Simulation summary

Calculations on rhombohedral Mg5Ni3O8 (R-3m, rhombohedral) (300 K) with r2SCAN+U yield a lattice thermal conductivity along the a axis within a single 100 nm grain of 14 W/(m K), an intragranular κ_lat along the b axis (grain size 100 nm) of 14 W/(m K) and an intragranular κ_lat along the c axis (grain size 100 nm) of 11 W/(m K). With r2SCAN meta-GGA, we obtain for monoclinic MgHg2S3 (Cc, monoclinic) (+1.2% [010] uniaxial strain) (remark: without LO-TO splitting) a highest optical phonon frequency at Γ of 345 cm⁻¹. With r2SCAN meta-GGA, we obtain for tetragonal Ta2RhZn (P4/mmm, tetragonal) a ΔEf of -0.23 eV/atom. With r2SCAN meta-GGA, we obtain for tetragonal LaRhAuGe2 (P4/nmm, tetragonal) a La 5d partial density of states at the Fermi level per eV per La atom of 0.61, a La 4f partial density of states at the Fermi level per eV per La atom of 0.094, a Rh 4d partial density of states at the Fermi level per eV per Rh atom of 0.44, an Au 5d partial density of states at the Fermi level per eV per Au atom of 0.10, a Ge 4s partial density of states at the Fermi level per eV per Ge atom of 0.031 and a Ge 4p partial density of states at the Fermi level per eV per Ge atom of 0.40. Calculations on scheelite-type CaMoO4 (-1.5% [110] uniaxial strain) with HSE06 hybrid DFT yield a length of lattice vector c of 11.50 angstrom, a ρ_calc of 4.247 g cm⁻³, a mean NN distance of 1.876 angstrom, a minimum first-shell distance around Mo of 1.760 angstrom, a maximum distance from Mo to its first-shell neighbors of 1.764 angstrom and a ⟨ε⊥⟩ of 0.456 %. Experiment gives unstrained CaMoO4 (H0_4, I41/a) a = 5.24, c = 11.46 Å. Experiment gives unstrained CaMoO4 (tetragonal, I41/a) a density of 4.255 g/cm³ (X-ray density). Calculations on Hf4Ti3Nb (Pmm2) with r2SCAN meta-GGA yield a mean Bader effective charge QB of Hf of 0.26 e, a mean Bader effective charge QB of Ti of 0.06 e and a mean Bader effective charge QB of Nb of -1.23 e. Calculations on monoclinic Mg2TaN3 (C2/m, monoclinic) with r2SCAN meta-GGA (remark: has imaginary modes) yield a minimum phonon frequency (negative if imaginary) of -39 cm⁻¹, a maximum phonon frequency of 748 cm⁻¹ and a frequency of the uppermost LO branch as q → 0 of 734 cm⁻¹. With r2SCAN meta-GGA, we obtain for Ag5Sn (Cmmm) an atomic volume of 18.3 Å3/atom. With r2SCAN+U, we obtain for rhombohedral KLi2NpBr6 (R3, rhombohedral) a ΔEf of -1.85 eV/atom. With r2SCAN meta-GGA, we obtain for cubic Ag4BiSb (F-43m, cubic) a plasma frequency ωp of 5.66 eV, a √⟨v_F²⟩ of 9.08 ×10⁵ m/s and a product of electrical resistivity ρ and carrier mean free path λ of 14.7 ×10⁻¹⁶ Ω m². Calculations on CaIr2C2 (Fddd) with HSE06 hybrid DFT yield a ΔEf of 0.14 eV/atom. With r2SCAN meta-GGA, we obtain for hexagonal LaZnAl11O19 (P63mc, hexagonal) (600 K) a cubic force at classical thermal amplitudes (% of harmonic) of 16, a percent 4-phonon contribution to τ⁻¹ of heat-carrying phonons of 10 and a percentage contribution of tunneling to thermal conductivity of 36. With HSE06 + spin-orbit coupling, we obtain for holes in SrZr(BO3)2 (R-3) a Seebeck coefficient α for a doping density of 1e+18/cm³ at 600 K of 788 μV K⁻¹, a Seebeck coefficient α for a doping density of 1e+19/cm³ at 600 K of 590 μV K⁻¹, a Seebeck coefficient α for a doping density of 1e+20/cm³ at 600 K of 392 μV K⁻¹ and a Seebeck coefficient α for a doping density of 1e+21/cm³ at 600 K of 199 μV K⁻¹. Calculations on orthorhombic PrNiGa2 (Cmmm, orthorhombic) with r2SCAN meta-GGA yield an absorption cross section per particle volume (C_abs/V) for a small sphere immersed in water, 400 to 700 nm of 20 μm²/μm³ and an absorption cross section per particle volume (C_abs/V) for a small sphere immersed in water, 700 to 1350 nm of 7.0 μm²/μm³. With r2SCAN+rVV10, we obtain for rhombohedral Tl2CaSe2 (R-3m, rhombohedral) a ΔEf of -1.17 eV/atom. Calculations on tetragonal Pd2Au2Sn (I4/mmm, tetragonal) with PET-OMAD-S (machine-learned potential) yield a B0 of 154 GPa. With r2SCAN+rVV10, we obtain for orthorhombic Sc2TeS2 (Immm, orthorhombic) an electron effective mass along [001] of 0.45 m0, an electron effective mass along b of 0.75 m0 and an electron effective mass me* along the a direction of 1.0 m0. Calculations on monoclinic MnCrF7 (C2, monoclinic) with r2SCAN+U+rVV10 (remark: the magnetic order is undecided) yield a net magnetization of 0.67 Bohr magnetons per atom. Calculations on cubic BaTeF6 (Fm-3m, cubic) with BEEF-vdW (remark: doubtful: it includes the strain energy of another functional's geometry) yield a ΔEf of -2.87 eV/atom. With HSE06 hybrid DFT, we obtain for orthorhombic TiVB2 (Amm2, orthorhombic) an electronic density of states near the Fermi level (within about 0.2 eV) of 0.330 states/eV per atom and an avg. Fermi velocity vF of 5.236 10⁵ m/s. With r2SCAN meta-GGA, we obtain for Ag3Te2Se (Immm) an atomic volume of 23.3 Å3/atom. Calculations on the Sc(Ca) defect (8-fold site) in orthorhombic Ca3C3Cl2 (Cmcm, orthorhombic) (substituted fraction x = 1/12) with HSE06 hybrid DFT (remark: doubtful) yield a calculated max. energy gap near EF of 0.976 eV. With r2SCAN+rVV10, we obtain for monoclinic Tl3Sr2USe6 (C2/m, monoclinic) a shear modulus of 19.6 GPa, a Young's modulus (Y) of 49.8 GPa, a Poisson ratio of 0.27, a ρ_calc of 6.76 g cm⁻³, a bulk modulus (K) of 36.3 GPa and a universal anisotropy index A^U of 0.93. Calculations on monoclinic C14H11Cl2N (P21, monoclinic) with r2SCAN+rVV10 yield an average Bader volume of C of 10.1 Å^3, an average Bader volume of H of 6.4 Å^3, an average Bader volume of N of 15.2 Å^3 and an average Bader volume of Cl of 29.9 Å^3.